Compound  Symmetry  Method  Computed electronic band gap [eV]
tetragonal Al1 Ru6 Si1  P4/mmm  r2SCAN  0.0